First-principles data

1. AgAuInPd (No. 47): r2SCAN cell volume 69.72 Å³, number of atoms in the cell 4
2. Cs$_{2}$MgSe$_{6}$Y$_{2}$Zn (No. 38): PET-OMAD-S (machine-learned potential) volume of the conventional unit cell 715.2 Å³, number of formula units Z 2
3. HfOsPdSb$_{2}$Zr (No. 25): r2SCAN unit cell volume (6 atoms) 127.0 Å³
4. Nb3TaMo4 (P4/mmm): HSE06 unit cell volume 131.6 Å³, number of atoms in the cell 8, volume per atom 16.45 Å³
5. Al$_{2}$CuGa$_{3}$O$_{8}$ (No. 160): MACE-MPA-0 (machine-learned potential) unit cell volume (hexagonal axes) 431.4 Å³, number of formula units Z 3
6. C$_{4}$Nb$_{2}$TiW (No. 8): SOGGA11 unit cell volume (16 atoms) 178.2 Å³
7. FeMnNi$_{4}$Pt$_{4}$ (No. 10): r2SCAN (remark: not the ground state) volume of the unit cell 132.5 Å³, number of formula units Z 1
8. Hf5Co4In (P4/mmm): r2SCAN cell volume 170.7 Å³, number of atoms in the cell 10
9. delafossite AgO$_{2}$Sc: MS2 cell volume V (hexagonal axes, Z = 3) 165.3 Å³
10. BaGaMg$_{2}$Rh (No. 123): r2SCAN volume of the unit cell 124.9 Å³, number of formula units Z 1
11. Cu$_{2}$OSe (No. 166): PBEsol volume of the unit cell (hexagonal axes, 12 atoms) 147.3 Å³
12. Ag2AuAsSe4 (I-4): r2SCAN+D3(BJ) conventional cell volume (Z = 2) 407.5 Å³
13. palmierite-type Ba$_{3}$O$_{8}$V$_{2}$: PBE unit cell volume (hexagonal axes, 39 atoms) 635.7 Å³
14. S$_{2}$SeTeZn$_{4}$ (No. 123): r2SCAN cell volume V 151.1 Å³, number of formula units Z 1
15. La$_{2}$MgRh$_{4}$Sb$_{3}$ (No. 115): r2SCAN unit-cell volume 212.1 Å³, number of atoms in the cell 10
16. 1T-HfSe$_{2}$ (No. 164): LDA unit cell volume 68.83 Å³, number of formula units Z 1
17. cubic P$_{2}$Si: PBE cell volume V 189.5 Å³, number of atoms in the cell 12, volume per atom 15.79 Å³
18. BiCa$_{3}$N (No. 194): LDA volume of the unit cell 234.3 Å³, number of formula units Z 2, volume per atom 23.43 Å³
19. rock-salt AgCl (No. 225): revTPSS cell volume 168.8 Å³, number of atoms in the cell 8, volume per atom 21.10 Å³
20. AlGaO$_{3}$ (No. 74): optB88-vdW unit cell volume (Z = 4) 186.6 Å³
21. C$_{6}$H$_{6}$N$_{2}$OS$_{2}$ (No. 4): rVV10 cell volume V (34 atoms) 381.7 Å³
22. Fe$_{2}$O$_{5}$V (No. 15): r2SCAN+U unit-cell volume 328.6 Å³, number of formula units Z 4
23. Mo$_{5}$TaTiV (No. 107): r2SCAN cell volume V (16 atoms) 248.4 Å³
24. Ir2MnGa (Fm-3m): r2SCAN cell volume 221.8 Å³, number of formula units Z 4